Computed values

* Ga₃AsP₂O₁₂ (C2, monoclinic): MACE-MPA-0 (machine-learned potential) volume of the unit cell 510.8 Å³, number of atoms in the cell 36
* Y₈PdAu₂ (C2/m, monoclinic): r²SCAN volume of the unit cell 599.7 Å³, number of formula units Z 2
* LuHf₂TiRu₂Ir₂ (R3̄m, rhombohedral): r²SCAN volume of the unit cell (hexagonal axes, 24 atoms) 404.4 Å³
* PbSnTe₂ (P4/mmm, tetragonal): GGA-PBEsol volume of the unit cell (4 atoms) 129.0 Å³
* MgCd₃ (Imm2, orthorhombic): r²SCAN volume of the unit cell (8 atoms) 170.0 Å³
* Pb2SeS3 (Pm): GGA-PBEsol volume of the unit cell 162.8 Å³, number of formula units Z 1, volume per atom 27.14 Å³
* HfGe₃O₈ (Immm, orthorhombic): r²SCAN volume of the unit cell 244.3 Å³, number of formula units Z 2
* BaNbS₃ (P6₃/mmc, hexagonal): PET-OMat-S (machine-learned potential) volume of the unit cell (10 atoms) 243.3 Å³
* NaCrAs₂O₇ (P2₁, monoclinic): PBE+U volume of the unit cell (Z = 2) 299.9 Å³
* NiAs-type PtBi: r²SCAN volume of the unit cell 92.19 Å³, number of formula units Z 2, volume per atom 23.05 Å³
* Ca₃BaO (Pm3̄m, cubic): PBE+D3 volume of the unit cell 149.6 Å³, number of formula units Z 1, volume per atom 29.92 Å³
* Ti₃IrN (Pm3̄m, cubic): r²SCAN volume of the unit cell 67.25 Å³, number of atoms in the cell 5
* alpha-NaAlO₂ (R3̄m, rhombohedral): r²SCAN volume of the unit cell (hexagonal axes, Z = 3) 112.7 Å³
* YB₂C₂ (P4/mbm, tetragonal): TPSS volume of the unit cell 101.6 Å³, number of formula units Z 2
* Bi₃Cd₅O₁₂ (R3̄, rhombohedral): r²SCAN volume of the unit cell (hexagonal axes) 1757 Å³, number of formula units Z 6
* CaAl₂Si₂ (P3̄m1, trigonal): WC volume of the unit cell 103.8 Å³, number of atoms in the cell 5
* Ta₄GaSi (P4/mcc, tetragonal): r²SCAN volume of the unit cell 196.7 Å³, number of atoms in the cell 12
* Cu₂Mn₂AsSb (P4mm, tetragonal): PET-OMat-S (machine-learned potential) (remark: not the ground state) volume of the unit cell 90.05 Å³, number of formula units Z 1
* Ta₂PtSe₂ (I4/mmm, tetragonal): r²SCAN+rVV10 volume of the unit cell (10 atoms) 187.9 Å³, volume per atom 18.79 Å³
* TaZr₂Se₄Te₂ (P3m1, trigonal): rev-vdW-DF2 volume of the unit cell 238.5 Å³, number of atoms in the cell 9
* Sc₈AsP₃Te₄ (R3̄m, rhombohedral): PET-OMAD-S (machine-learned potential) volume of the unit cell (hexagonal axes) 1025 Å³, number of formula units Z 3, volume per atom 21.36 Å³
* Cs₂AgBiBr₆ double perovskite: optB86b-vdW volume of the unit cell 1431 Å³, number of formula units Z 4
* AcPtSn (P2₁/c, monoclinic): r²SCAN+rVV10 volume of the unit cell 325.6 Å³, number of formula units Z 4
* CdSnO3 (R32): SevenNet-l3i5 (machine-learned potential) volume of the unit cell (hexagonal axes, Z = 6) 406.0 Å³
* TaRuAs (Pnma, orthorhombic): r²SCAN volume of the unit cell (Z = 4) 182.0 Å³
* Mg₂Zn₃Se₃Te₂ (Cm, monoclinic): HSE volume of the unit cell (20 atoms) 535.5 Å³
* Zr₂GaO (Cm, monoclinic): r²SCAN volume of the unit cell 127.1 Å³, number of formula units Z 2
* HfIr₂Pd (P4/mmm, tetragonal): r²SCAN volume of the unit cell (Z = 1) 61.72 Å³, volume per atom 15.43 Å³
* CaPd₂As₂ (I4/mmm, tetragonal): revPBE volume of the unit cell 202.8 Å³, number of formula units Z 2, volume per atom 20.28 Å³
* zhangpeishanite (BaClF): r²SCAN+rVV10 volume of the unit cell (6 atoms) 137.6 Å³, volume per atom 22.94 Å³
* Cd₂SeTe (R3m, rhombohedral): GGA-PBE volume of the unit cell (hexagonal axes) 391.8 Å³, number of formula units Z 3
* Al₆O₈(O₂) (C2/m, monoclinic): r²SCAN volume of the unit cell (Z = 2) 286.7 Å³